Within PBE, Na4NbO4Cl [P-1] is found to have a net magnetization of 0.00 μB/atom.
Within r2SCAN+rVV10, brannerite-type zinc metavanadate is found to have a mass density of 4.51 g/cc and an E_coh of 5.55 eV per atom. In the lab, ZnV2O6 (C2) shows a density of 4350 kg/m³.